DFT results

r²SCAN predicts that AcNRh (P4₂/mmc, no. 131) has a total spin moment of 0.00 μB/formula unit.
r²SCAN predicts that NbO₄Rh (I4₁md, no. 109) has a total spin moment of 0.00 μB/formula unit.
r²SCAN predicts that B₂Li (P6/mmm, no. 191) has a total spin moment of 0.00 μB/formula unit.
r²SCAN predicts that Mn₄PtZr₅ (P4/mmm, no. 123) has a total spin moment of 0.00 μB/formula unit.
r²SCAN+D4 predicts that AuBi₄Te₃ (R-3m, no. 166) has a total spin moment of 0.00 μB/formula unit.
GGA-PBEsol gives Hf2MnPt9 (I4/mmm) (remark: not the ground state) a total spin moment of 4.67 μB/formula unit.
PBE+U predicts that α-nickel molybdate has a total spin moment of 2.00 μB/formula unit.
r²SCAN gives Ga₃Ta₅ (I4/mcm, no. 140) a total spin moment of 0.00 μB/formula unit.
r²SCAN+U predicts that Cl₄CoCr (Fdd2, no. 43) has a total spin moment of 1.00 μB/formula unit.
r²SCAN+U gives CaO₁₁Si₄V (Pna2₁, no. 33) a total spin moment of 0.00 μB/formula unit.
r²SCAN predicts that AlInY₂ (Fm-3m, no. 225) has a total spin moment of 0.00 μB/formula unit.
GGA-PBEsol gives Be₇N₆Si (Pmn2₁, no. 31) a total spin moment of 0.00 μB/formula unit.
r²SCAN+U predicts that BiCoNbO₅ (Pbam, no. 55) has a total spin moment of 0.00 μB/formula unit.
r²SCAN gives CuPd₄ (I4/mmm, no. 139) (remark: the magnetic order is undecided) a total spin moment of 1.07 μB/formula unit.
r²SCAN predicts that NiTc (Pmma, no. 51) has a total spin moment of 0.00 μB/formula unit.
r²SCAN+rVV10 gives AuRuF7 (P21) a total spin moment of 0.00 μB/formula unit.
r²SCAN+D4 predicts that C₄CuN₃ (P-1, no. 2) has a total spin moment of 0.00 μB/formula unit.
r²SCAN+rVV10 predicts that FePb₂Sb (C2/m, no. 12) (remark: the magnetic order is undecided) has a total spin moment of 2.50 μB/formula unit.
r²SCAN predicts that Li₂N₇Zr₅ (R3m, no. 160) has a total spin moment of 0.00 μB/formula unit.
r²SCANh predicts that bismuth oxide (P-42₁c, no. 114) has a total spin moment of 0.00 μB/formula unit.
rev-vdW-DF2 predicts that 1T-palladium diselenide (P-3m1, no. 164) has a total spin moment of 0.00 μB/formula unit.
r²SCAN+U predicts that O₄VW (Cmmm, no. 65) has a total spin moment of 3.0 μB/formula unit.
r²SCAN+rVV10 predicts that CoNi₃Pt₂Ru (Imm2, no. 44) (remark: another spin order may be lower) has a total spin moment of 5.92 μB/formula unit.
LDA gives CaO₄SrV (I4mm, no. 107) (remark: other calculations of this phase find no net moment) a total spin moment of 0.81 μB/formula unit.